DFT results

crystal	space group	method	calculated bandgap energy [eV]
Cs3RbAs4H4	P1	r2SCAN+D4	0.84